Calculated properties

monoclinic ordered AgGaSe0.5S1.5 [No. 5], Se vacancy (V(Se)) by r2SCAN with HSE06 band edges → zero-phonon line (ZPL) for hole capture at q = -1 1.46 eV, Franck–Condon shift for hole capture at charge -1 0.24 eV, avg. phonon energy (h⁺ capture at q = -1) 27 meV, lower bound to the Huang-Rhys S factor for hole capture at a centre in charge state -1 9.1, classical barrier for nonradiative hole capture in charge state -1 1.55 eV, PL peak position for radiative hole capture by the -1 charge state 1.22 eV